Simulation summary

| crystal | space group | system | theory | remark | result |
|---|---|---|---|---|---|
| NbYN2 | P63/mmc | at T = 600 K | DFT (r2SCAN) | - | ω at 50% κph accumulation (100 nm grains) 177 cm-1; ω at 90% κph accumulation (100 nm grains) 227 cm-1 |
| Sn3In2RuNb | P-421m | spin-paired calculation | DFT (r2SCAN) | - | volume per atom 22 Å³/atom |
| UMnMgO6 | P42nm | - | r2SCAN+U shifted to the HSE06 gap | - | ordinary-ray index of refraction at a wavelength of 589 nm 2.47; index of refraction along c at a wavelength of 589 nm 2.56 |
| SrBi2O6 | P-31m | - | DFT-PBEsol | - | formation energy -1.4 eV per atom |
| GaZn2AgS4 | I-42m | at T = 600 K | DFT (r2SCAN) | - | phonon frequency below which 50% of the heat is carried 33 cm-1; phonon frequency below which 90% of the heat is carried 121 cm-1 |
| SnCd4S3Te2 | R3m | - | r2SCAN+rVV10 | - | formation energy -0.5 eV per atom |
| Rh3PtGa2 | P2/m | neutral Rh-on-Ga antisite, 24-atom cell | DFT (r2SCAN) | - | average nearest-neighbor outward relaxation at the defect site 0.005 Å; largest displacement of a host atom 0.112 Å |
| ZnNi2Sc2 | Immm | external pressure of 2 GPa | SOGGA | - | DOS within ~0.2 eV of EF 0.622 states/eV per atom |
| ordered In0.5Ga0.5F2 | C2/c | - | DFT (r2SCAN) | - | me* (4° from a*) 0.50 m_e; electron effective mass along b 0.55 m_e; effective electron mass at 4° to the c direction 0.58 m_e |
| Mg4TeSe3 | Pmn21 | temperature: 900, bands: hse06, carriers: electrons, doping: 19 | AMSET without the carriers' screening of phonons (r2SCAN's bands fitted to HSE06's, with spin-orbit coupling) | - | thermoelectric power from AMSET for 10¹⁹ electrons/cm³ at 900 K -242 uV/K; AMSET-calculated power factor (PF) at 900 K, maximised over electron concentration 3.8 μW/(cm K²); peak n-type thermoelectric power factor S²σ at 900 K along the most favorable axis, from AMSET 3.9 μW/(cm K²); n-type power factor anisotropy at 900 K (AMSET, best-axis peak over worst-axis value at the same doping) 1.1; peak n-type ZT at 900 K with an assumed lattice thermal conductivity 0.27 |
| LiTl3In2I6 | C2/m | - | r2SCAN+rVV10 | - | n(Tl 6s) per atom summed over filled states 2.0; mean energy of the filled thallium 6s states measured from the valence band edge -4.70 eV; n(Tl 6p) per atom summed over filled states 1.0; n(In 5s) per atom summed over filled states 1.9; mean energy of the filled indium 5s states measured from the valence band edge -2.83 eV; n(In 5p) per atom summed over filled states 1.0 |
| Zn3Ag2Sr | P6/mmm | - | DFT (r2SCAN) | - | shortest Ag–Zn bond length 2.73 Å; shortest Sr–Ag bond length 3.19 Å |
| In2Mg6N | Fm-3m | - | DFT-PBEsol | - | DOS within ~0.2 eV of EF 0.450 states/eV per atom |
| ordered Ga0.5Al0.5S | P-6m2 | - | LDA (VWN) | - | calculated bandgap 1.5 eV |
| ErCsSiS4 | P212121 | (011) face, top layer S (out of 3 S), then half a plane of Er, S, Si, 2 S (out of 3 S) and Cs, from the bulk band edges | r2SCAN+rVV10 | 4f levels left out | valence band maximum below the vacuum level 6.0 eV |
| NiRh4Zr3 | P4/mmm | - | DFT (r2SCAN) | - | volume per atom 16 Å³/atom |
| VP4O12 | Pbcn | - | r2SCAN+U | - | energy above the convex hull 14 meV atom⁻¹; calculated density 2.61 g/cm^3 |
| PtY4AsSe2 | P2/m | - | DFT (r2SCAN) | - | density of states at the Fermi level with spin-orbit coupling 0.59 per eV per atom |
| Fe2Y2Si2C | C2/m | - | DFT (r2SCAN) | - | zz component of the C electric-field-gradient tensor in its principal axis system -2.83 ×10²¹ V/m²; EFG asymmetry parameter η at the C site 0.45 |
| NiNb2 | Fmmm | - | hybrid DFT (HSE06) | - | softest optical mode frequency at q = 0 (negative if unstable) 131.9 cm-1 |
| Cs2K2Mg4SbAs3 | I4mm | - | DFT-PBEsol | - | calculated Eg^dir 1.076 eV |
| Ag3AsF12 | P-1 | - | hybrid DFT (HSE06) | - | calculated minimum direct band gap 1.68 eV |
| chalcopyrite AlCuS2 | - | S 2p3/2 XPS peak | hybrid DFT (HSE06) | - | EB referred to the valence-band maximum (VBM) 161.30 eV |
| VCa5O6 | C2/m | (10-1) face, top layer VCa5O6, then VCa5O6 | r2SCAN+U | - | site-projected magnetic moment of the outermost V atoms 2.22 μB |
| pyrite CuTe2 | - | - | PBEsol with spin–orbit coupling | - | superconducting transition temperature for μ* = 0.10 1.2 K; superconducting transition temperature for μ* = 0.16 0.33 K |
| EuZnH4 | Pnma | - | r2SCAN shifted to the HSE06 gap | - | calculated offset of the absorption onset above the band gap 0.01 eV; direct absorption edge (α = 10 μm⁻¹) 1.97 eV; direct-transition absorption coefficient α(589 nm) 21 per μm; ideal PCE at 0.5 μm absorber thickness (direct transitions only) 25.3 % |
| Rh5Te8 | P-3m1 | - | DFT (r2SCAN) | - | shortest Rh–Te bond length 2.65 Å |
| ReOCl4 | I4 | neutral Cl vacancy, 30-atom cell, from the pure elements | DFT-PBEsol | doubtful: it includes the strain energy of another functional's geometry | E_form 1.8 eV |
| AgBa2SbO6 | I4/m | -2.4% axial strain in the [001] direction | DFT (r2SCAN) | - | energy relative to the unstrained structure 2.066 meV atom⁻¹; uniaxial stress σ (positive in tension) -1.886 GPa |
| NbLi3S4 | I-43m | - | hybrid DFT (HSE06) | - | calculated minimum direct band gap 2.28 eV; bandgap calculated with spin–orbit coupling (SOC) 2.24 eV |
| Lu6UO12 | R-3 | - | DFT (r2SCAN) | - | vibrational free energy F_vib at T = 50 K 58 meV atom⁻¹; vibrational free energy F_vib at T = 100 K 56 meV atom⁻¹; vibrational free energy F_vib at T = 200 K 45 meV atom⁻¹; vibrational free energy F_vib at T = 298 K 25 meV atom⁻¹; vibrational free energy F_vib at T = 600 K -72 meV atom⁻¹; vibrational free energy F_vib at T = 1000 K -257 meV atom⁻¹ |
| ZrY2O5 | C2/c | neutral zirconium-on-yttrium antisite, supercell of 32 atoms | r2SCAN+D3(BJ)-ATM | - | calculated largest energy gap near the Fermi level 4.601 eV; calculated occupied-unoccupied gap 0.000 eV |